Task: estimate the HSE06 + spin-orbit coupling result for hole-type charge carriers in ZnInGaSe₄ (space group I4̄, no. 82).
Answer: highest power factor over relaxation time (300 K) 8.1 ×10¹⁰ W/(m K² s), highest power factor over relaxation time (600 K) 29 ×10¹⁰ W/(m K² s) and highest power factor over relaxation time (900 K) 55 ×10¹⁰ W/(m K² s)

Q: What does r2SCAN give for Ba₂AuScO₆ (space group Fm3̄m, no. 225)?
A: The distance to the next valence band is 0.00 eV.

Task: estimate the PBEsol + spin-orbit coupling result for TaRu₃ (space group Pm3̄m, no. 221).
Answer: highest phonon energy 27 meV

Q: What does r2SCAN give for Zr₂WRu₅B₂ (space group P4/mbm, no. 127)?
A: The volume is 14 Å³ per atom.